First-principles data

V₆Mn₇ in R3̄m, no. 166 was studied in DFT-r2SCAN, where its net magnetization equals 0.49 μB/atom.